At the DFT (r2SCAN) level, Y2Zn2Si3 (Cmcm) shows a formation energy per atom of -0.54 eV atom⁻¹.

According to r2SCAN+rVV10 with HSE06 band edges, C2/m ZnV2O6(10-1) on P63/mmc Mg3BN3(10-12) has a valence band offset Ev(ZnV2O6) − Ev(Mg3BN3) of -2.37 eV and a conduction band offset Ec(ZnV2O6) − Ec(Mg3BN3) of -1.37 eV.

At the DFT (r2SCAN) level, YSc3O6 (P2_1/m) shows an Y-projected mean phonon frequency of 195 1/cm, a Sc-projected mean phonon frequency of 285 1/cm and an O-projected mean phonon frequency of 424 1/cm.

At the DFT (r2SCAN) level, Fe3GaB (C2/m) shows an avg. Bader vol. (Fe) of 10.9 Å³, an avg. Bader vol. (Ga) of 14.4 Å³ and an avg. Bader vol. (B) of 7.9 Å³.

According to DFT (r2SCAN), Fe5B6 (Cmmm) has an interband imaginary permittivity ε″ at 0.5 eV of 60, an interband imaginary permittivity ε″ at 0.75 eV of 40, an interband imaginary permittivity ε″ at 1 eV of 28, an interband imaginary permittivity ε″ at 1.25 eV of 22, an interband imaginary permittivity ε″ at 1.5 eV of 19 and an interband imaginary permittivity ε″ at 2 eV of 17.

At the r2SCAN shifted to the HSE06 gap level, BaGeV2O8 (P-3) shows a refractive index in the long-wavelength limit of 1.96, an ε∞ of 3.85, a n(589 nm) of 2.01, a birefringence in the long-wavelength limit of 0.040, an optical anisotropy Δn (589 nm) of 0.041 and a reciprocal dispersive power of 28.

At the r2SCAN with HSE06 band edges level, Si on Ga's site in CuAu-ordered InGaP2 (P-4m2) (in the growth that favours it most) shows a midgap formation energy of 0.17 eV.

According to DFT-PBEsol, Ti2ZnN MAX phase ((0001)-plane biaxial strain: +2%, cell clamped out of plane) has a lowest ω_opt(Γ) (< 0 if imaginary) of 81.35 1/cm.

According to r2SCAN+rVV10, RuH2Cl6 (C2/c) has a Ru 4d PDOS per atom integrated over occupied states of 6.3, an occupied Ru 4d band centre relative to the VBM of -3.38 eV, a H 1s PDOS per atom integrated over occupied states of 0.4, an occupied H 1s band centre relative to the VBM of -5.89 eV, a Cl 3p PDOS per atom integrated over occupied states of 5.3 and an occupied Cl 3p band centre relative to the VBM of -2.97 eV.

At the r2SCAN and HSE06 level, SrCaCu2F8 (I-4) shows a static k value of 8.2.

According to PBEsol+D4, Ba3SiS5 (P-43m) has a highest Gamma-point phonon wavenumber of the calculated cell of 512.3 1/cm, an isotropic Poisson ratio (VRH) of 0.345, a polycrystalline longitudinal sound velocity of 4.253 km s⁻¹, a polycrystalline shear wave velocity of 2.069 km s⁻¹ and a θD from the mean sound velocity of 223.3 K.

At the r2SCAN+rVV10 level, P63/mmc TiSe(10-10) on I-42d AgAlSe2(110) shows a closest atomic contact across the interface of 2.42 angstrom and an interfacial dipole shift of -0.362 eV.

According to hybrid DFT (HSE06), KBaO(OH) (Cmcm) has a calculated lowest direct bandgap of 3.98 eV.

At the hybrid DFT (HSE06) level, C17H15NO2S (P-1) shows a calculated energy gap of 3.70 eV.

At the HSE06 + spin-orbit coupling level, Sr4SnTe5 (I4/mmm) shows a carrier concentration n = p in the undoped material at 600 K of 9.8e+14 per cm³ and a carrier concentration n = p in the undoped material at 900 K of 5.6e+16 per cm³.

According to r2SCAN+rVV10, cubic CaSe(100) covered by tetragonal BaHfN2(001) has a work of separation of 1.05 J m⁻², a closest atomic contact across the interface of 2.76 angstrom and an interfacial dipole shift of -2.54 eV.